Crystal  Space group  System  Functional  Remark  Result
Zr5Cd3  P4/mmm  -  r²SCAN  -  lightness in the CIE L*a*b* color space 78; a* 1; CIELAB b* 3; CIELAB chroma C* 3
tetragonal Ru2Si3  P-4c2  -  r2SCAN with spin–orbit coupling  The undoped crystal's own electrons and holes change the coefficient by 10 μV/K or more up to 10¹⁸ per cm³ at 600 K and up to 10¹⁹ at 900 K, and the second set's often at heavier doping and lower temperature too. Those values hang on the gap, and on giving electrons and holes the same relaxation time. HSE06 gives these bands a gap of 0.87 eV  undoped a-axis Seebeck coefficient at room temperature 103 μV K⁻¹; undoped a-axis Seebeck coefficient at 600 K -15 μV K⁻¹; undoped a-axis Seebeck coefficient at 900 K -66 μV K⁻¹; thermoelectric power of the undoped crystal parallel to the c axis at room temperature 856 μV K⁻¹; thermoelectric power of the undoped crystal parallel to the c axis at 600 K 478 μV K⁻¹; thermoelectric power of the undoped crystal parallel to the c axis at 900 K 347 μV K⁻¹
Cu3Zn2  C2/m  -  r²SCAN  -  single-crystal elastic constant C46 -8.6 GPa
La3Mg2In4  C2/m  -  r²SCAN  -  product of resistivity and electron mean free path along the least favourable axis 54.2 ×10⁻¹⁶ Ω m²
HfScZnGa  F-43m  -  LDA  -  near-Fermi-level density of states (DOS, window half-width ≈ 0.2 eV) 0.406 states/eV per atom; average band velocity magnitude at EF 3.140 10⁵ m/s
pyrite-type RuTe2  -  H(i) defect  HSE  -  E(0/+1) - E_VBM 0.74 eV; E_CBM - E(0/+1) 0.00 eV
FeZrF6  Immm  -  r2SCAN+U  -  electron effective mass along b 2.0 m_0
SrZn2P2  P-3m1  -  r²SCAN  -  pressure coefficient of the highest-frequency mode 5.0 cm-1/GPa; mode Grüneisen parameter of the highest-frequency phonon 1.15; smallest Gruneisen parameter of phonon modes at 50 cm-1 and above 0.8; K 70 GPa
ZrTa2Nb  P4/mmm  -  r²SCAN  -  product of resistivity and electron mean free path along the least favourable axis 8.77 ×10⁻¹⁶ Ω m²
MgMoIr2  P4/mmm  -  GGA-PBEsol  -  elastic constant C13 153.7 GPa; elastic constant C33 251.4 GPa; elastic constant C44 148.4 GPa; Poisson's ratio (Hill) 0.255; longitudinal wave velocity of the polycrystalline aggregate 5.098 km s⁻¹; isotropic aggregate VS 2.923 km s⁻¹
Li3Y2NpTe6  C2/m  -  r2SCAN+rVV10  -  formation enthalpy -1.4 eV per atom
NiPt2Au  R-3m  -  r²SCAN  -  interband part of Im ε(ω) at a photon energy of 3 eV 13; interband part of Im ε(ω) at a photon energy of 5 eV 4.9